Simulation summary

At the PBEsol level, B8 MgTe (+3% shear, axes [1-100] and [11-20]) shows a minimum optical phonon frequency ω_min at the Γ point (imaginary modes negative) of 93.55 cm^-1, an average high-frequency dielectric constant of 9.049 and a zero-frequency electronic refractive index (directional average) of 3.008.

At the r2SCAN+rVV10 level, BaLaAgTeSe2 (Cmcm) (remark: has imaginary modes) shows a most negative vibrational frequency of the lattice of -24 cm^-1, a maximum phonon frequency of 184 cm^-1 and a zone-center wavenumber ν_LO of the highest longitudinal mode of 184 cm^-1.

At the r2SCAN+U level, BaCo2(AsO4)2 (R-3) (for T = 300 K) shows a phonon frequency at 50% of cumulative κ_lat (grain size 100 nm) of 73 cm^-1 and a phonon frequency at 90% of cumulative κ_lat (grain size 100 nm) of 231 cm^-1.

At the r²SCAN level, Sr3Zn8 (Immm) shows a width of the photon-energy range with hyperbolic dispersion of 0.00 eV and a ⟨ε_2^inter⟩ (800–2500 nm) of 38.